{"formula": "Sb3AlN2As2", "sg": "#156", "xc": "DFT-r2SCAN", "remark": "doubtful: the result may have an error that comes from the set-up or the analysis", "mean distance between the Sb site and its first-shell neighbors [angstrom]": 2.553}